Formula & Symmetry & Method & Result \\
\hline
Sr4NiSb3O12 & Im-3m & r²SCAN & magnon energy bandwidth 60 meV \\
TiGaBa₂Se₅ & Cmc2₁, #36 & r2SCAN+rVV10 & magnon energy bandwidth 83 meV \\
VNiRhPt & I-4m2 & r²SCAN & magnon energy bandwidth 166 meV; speed of the fastest magnons 48 km s⁻¹; lowest spin-wave speed c_min 34 km s⁻¹ \\
AuNiSe₄ & P2/m, #10 & r²SCAN & magnon energy bandwidth 356 meV \\